DFT results

Formula  Method  Remark  Calculated slab gap [eV]
amorphous SiO2/predominantly crystalline HfO2 with an oxide layer of 75% sodium and 25% indium  r2SCAN with HSE06's opening  a learned potential made the glass  4.231